Calculations on AlInO₃ (R3c) with derived from the RPA on the volume (on r2SCAN's orbitals) yield a density (RPA) of 6.17 g/cm3.